Computed values

Q: What does vdW-DF-C09 give for cubic LiAg<sub>2</sub>AlF<sub>6</sub> in Fm-3m?
A: The unit cell volume is 442.8 Å³, the number of formula units Z is 4 and the volume per atom is 11.07 Å³.

Task: estimate the mBEEF result for CsKOs2F12 in R-3m.
Answer: unit cell volume (hexagonal axes) 813.3 Å³ and number of formula units Z 3

Q: What does PET-MAD-S 1.6 (machine-learned potential) give for cubic Tl<sub>2</sub>HgBiF<sub>6</sub> in Fm-3m?
A: The volume of the unit cell (40 atoms) is 840.9 Å³ and the volume per atom is 21.02 Å³.

Q: What does DFT-LDA give for tetragonal InP<sub>2</sub>O<sub>4</sub>Br in P4/mmm?
A: The unit-cell volume is 99.75 Å³ and the number of formula units Z is 1.